Calculated properties

Compound, Symmetry, Functional, Total magnetic moment [μB/formula unit]
trigonal Ba4Nb2O9, No. 164, HSE06, 0.00